When hexagonal diamond tin (P6₃/mmc) is calculated with PBE, the volume of the unit cell (4 atoms) is 146.2 Å³.
We ran r²SCAN on Ti₃N₅ (P4/nmm) and found that its volume of the conventional unit cell (Z = 2) is 174.4 Å³.
We ran r²SCAN on Ca₂PtH₄ (I4/mmm) and found that its cell volume (Z = 2) is 170.6 Å³.
We ran vdW-DF on In₄NAs₃ (P3m1) and found that its volume of the conventional unit cell is 223.3 Å³ and its number of atoms in the cell is 8.
We ran OFR2 on Cs₂TiClBr₅ (I4mm) and found that its volume of the unit cell (Z = 2) is 582.6 Å³.
We ran r²SCAN on LiY₂Ir (Fm3̄m) and found that its unit cell volume (Z = 4) is 335.7 Å³ and its volume per atom is 20.98 Å³.
When La₂Pt₇In₁₂ (P6̄) is calculated with r²SCAN, the cell volume is 451.3 Å³ and the number of atoms in the cell is 21.
When Sc₃ReN₄ (Pm3̄m) is calculated with PBEsol, the unit cell volume is 83.92 Å³ and the number of formula units Z is 1.
We ran PBE+D3(BJ) on CdAl₂SnO₆ (P3̄m1) and found that its cell volume V is 117.3 Å³, its number of atoms in the cell is 10 and its volume per atom is 11.73 Å³.
When Nb2Mn3Rh (P63/mmc) is calculated with HSE06, the conventional cell volume is 161.2 Å³ and the number of atoms in the cell is 12.
We ran r²SCAN+rVV10 on C3H3O3F4 (C2/c) and found that its unit cell volume (104 atoms) is 1045 Å³.
When GaIn₃PAs₃ (Pmm2) is calculated with AM05, the cell volume V is 209.5 Å³ and the number of formula units Z is 1.
When Ni2In-type rubidium sulfide is calculated with r²SCAN, the unit-cell volume (Z = 2) is 196.2 Å³ and the volume per atom is 32.70 Å³.
When Au₂In₂SnSb (R3m) is calculated with HSE06, the unit cell volume (hexagonal axes, 18 atoms) is 446.9 Å³ and the volume per atom is 24.83 Å³.
When Sr₂ScSbO₆ (P2₁/c) is calculated with r²SCAN, the conventional cell volume is 260.6 Å³, the number of atoms in the cell is 20 and the volume per atom is 13.03 Å³.
We ran r²SCAN+rVV10 on wurtzite-stannite Cu2CdGeS4 (Pmn21) and found that its volume of the unit cell is 312.5 Å³, its number of atoms in the cell is 16 and its volume per atom is 19.53 Å³.
When bixbyite In2O3 (Ia-3) is calculated with BEEF-vdW, the unit-cell volume (80 atoms) is 1100 Å³.
We ran r²SCAN on CaSb₃O₇ (Pnma) and found that its volume of the conventional unit cell (44 atoms) is 647.2 Å³.
When IrPdHf₂ (Fm3̄m) is calculated with PBEsol, the conventional cell volume (16 atoms) is 278.0 Å³.
When Sr₂HfReO₆ (P6̄2c) is calculated with r²SCAN, the cell volume is 534.0 Å³ and the number of formula units Z is 4.
When cubic perovskite strontium ferrate(IV) is calculated with r²SCAN+rVV10, the cell volume is 55.83 Å³ and the number of atoms in the cell is 5.
When MgS (F-43m) is calculated with revPBE, the volume of the conventional unit cell is 188.9 Å³, the number of formula units Z is 4 and the volume per atom is 23.61 Å³.
When Gd₅ScTeO₁₂ (P1) is calculated with r²SCAN, the unit cell volume is 261.7 Å³ and the number of atoms in the cell is 19.
We ran LDA on CuAg2SbTe4 (Cmmm) and found that its volume of the unit cell (Z = 2) is 382.2 Å³.
When ZrPtSe₄ (P3̄m1) is calculated with GFN1-xTB (tight binding) (remark: doubtful: it relaxed to a cell whose proportions differ from the given one's by over 8%), the volume of the unit cell is 126.7 Å³ and the number of formula units Z is 1.
When Sr2Cu (I4/mmm) is calculated with r²SCAN, the cell volume V (6 atoms) is 210.6 Å³ and the volume per atom is 35.10 Å³.
When FeCoIr₂ (P2/m) is calculated with r²SCAN, the cell volume V is 52.24 Å³, the number of formula units Z is 1 and the volume per atom is 13.06 Å³.
When Mo₃S₂Se₃Te (Cm) is calculated with r²SCAN+D3(BJ)-ATM+SOC, the unit-cell volume (Z = 2) is 372.8 Å³.
When Ba₂IrS (P2₁/m) is calculated with r²SCAN+rVV10, the unit cell volume (Z = 2) is 247.8 Å³ and the volume per atom is 30.97 Å³.
We ran PET-OMAD-S+D3(BJ) (machine-learned potential) on Al₂TeSe (R3m) and found that its unit cell volume (hexagonal axes) is 622.8 Å³ and its number of formula units Z is 6.
We ran HSE06 on Ca₂Rh₃Ni (R3̄m) and found that its cell volume V (hexagonal axes) is 304.1 Å³, its number of formula units Z is 3 and its volume per atom is 16.89 Å³.
We ran SevenNet-l3i5 (machine-learned potential) on Sb4As2SeS2 (C2/m) (remark: doubtful: it relaxed to a cell whose proportions differ from the given one's by over 8%) and found that its volume of the conventional unit cell (18 atoms) is 534.5 Å³ and its volume per atom is 29.70 Å³.